crystal; symmetry; method; result
VCr₂Si₆; C222, #21; DFT (r2SCAN); "cell volume 214.4 Å³; number of formula units Z 2; volume per atom 11.91 Å³"
IrTaTe; F-43m, #216; DFT (r2SCAN); "cell volume 250.2 Å³; number of formula units Z 4"
LaIrSiO; P4/nmm, #129; MACE-MPA-0 (machine-learned potential); "cell volume (8 atoms) 135.1 Å³; volume per atom 16.88 Å³"
ScAlN2; Pmmn; DFT (r2SCAN); "cell volume 79.31 Å³; number of atoms in the cell 8"